LaScTeO6 [P-31c], positive charge carriers (holes) | r²SCAN + SOC | Seebeck coefficient (1e+18 cm⁻³ doping, 900 K): 847 uV/K | Seebeck coefficient (1e+19 cm⁻³ doping, 900 K): 649 uV/K | Seebeck coefficient (1e+20 cm⁻³ doping, 900 K): 451 uV/K | Seebeck coefficient (1e+21 cm⁻³ doping, 900 K): 255 uV/K
Ge2O3 [R-3], positive charge carriers (holes) | r²SCAN + SOC | Seebeck coefficient (1e+18 cm⁻³ doping, 900 K): 608 uV/K | Seebeck coefficient (1e+19 cm⁻³ doping, 900 K): 411 uV/K | Seebeck coefficient (1e+20 cm⁻³ doping, 900 K): 224 uV/K | Seebeck coefficient (1e+21 cm⁻³ doping, 900 K): 112 uV/K
marcasite ruthenium diphosphide, conduction electrons | HSE06 + SOC | Seebeck coefficient (1e+18 cm⁻³ doping, 900 K): -564 uV/K | Seebeck coefficient (1e+19 cm⁻³ doping, 900 K): -454 uV/K | Seebeck coefficient (1e+20 cm⁻³ doping, 900 K): -262 uV/K | Seebeck coefficient (1e+21 cm⁻³ doping, 900 K): -106 uV/K
TlHoSe2 [R-3m], holes | r²SCAN + SOC | Seebeck coefficient (1e+18 cm⁻³ doping, 900 K): 488 uV/K | Seebeck coefficient (1e+19 cm⁻³ doping, 900 K): 294 uV/K | Seebeck coefficient (1e+20 cm⁻³ doping, 900 K): 127 uV/K
stannite Ag2CdGeSe4, conduction electrons | r²SCAN + SOC (remark: The undoped crystal's own electrons and holes change the coefficient by 10 μV/K or more up to 10¹⁸ per cm³ at 600 K and up to 10¹⁹ at 900 K, and the second set's often at heavier doping and lower temperature too. Those values hang on the gap, and on giving electrons and holes the same relaxation time. r2SCAN usually makes a gap too narrow. HSE06 gives these bands a gap of 0.81 eV) | Seebeck coefficient (1e+18 cm⁻³ doping, 900 K): -133 uV/K | Seebeck coefficient (1e+19 cm⁻³ doping, 900 K): -141 uV/K | Seebeck coefficient (1e+20 cm⁻³ doping, 900 K): -76 uV/K
niobium oxytriiodide [C2], positive charge carriers (holes) | r²SCAN + SOC (remark: The undoped crystal's own electrons and holes change the coefficient by 10 μV/K or more up to 10¹⁹ per cm³ at 900 K, and the second set's often at heavier doping and lower temperature too. Those values hang on the gap, and on giving electrons and holes the same relaxation time. r2SCAN usually makes a gap too narrow. HSE06 gives these bands a gap of 1.42 eV) | Seebeck coefficient (1e+18 cm⁻³ doping, 900 K): 479 uV/K | Seebeck coefficient (1e+19 cm⁻³ doping, 900 K): 485 uV/K | Seebeck coefficient (1e+20 cm⁻³ doping, 900 K): 301 uV/K | Seebeck coefficient (1e+21 cm⁻³ doping, 900 K): 104 uV/K
NaYMgWO6 [P21], positive charge carriers (holes) | HSE06 + SOC (remark: The holes are so heavy that they may hop rather than move in bands, which the calculation assumes) | Seebeck coefficient (1e+18 cm⁻³ doping, 900 K): 861 uV/K | Seebeck coefficient (1e+19 cm⁻³ doping, 900 K): 663 uV/K | Seebeck coefficient (1e+20 cm⁻³ doping, 900 K): 465 uV/K | Seebeck coefficient (1e+21 cm⁻³ doping, 900 K): 268 uV/K
zirconium titanium selenide (Zr2TiSe6) [C2/m], conduction electrons | r²SCAN + SOC (remark: The undoped crystal's own electrons and holes change the coefficient by 10 μV/K or more up to 10¹⁹ per cm³ at 300 K, up to 10²⁰ at 600 K and up to 10²⁰ at 900 K, and the second set's often at heavier doping and lower temperature too. Those values, of which some even have their sign reversed, hang on the gap, and on giving electrons and holes the same relaxation time. r2SCAN usually makes a gap too narrow. HSE06 gives these bands a gap of 0.47 eV) | Seebeck coefficient (1e+18 cm⁻³ doping, 900 K): 47 uV/K | Seebeck coefficient (1e+19 cm⁻³ doping, 900 K): 38 uV/K | Seebeck coefficient (1e+20 cm⁻³ doping, 900 K): -60 uV/K | Seebeck coefficient (1e+21 cm⁻³ doping, 900 K): -144 uV/K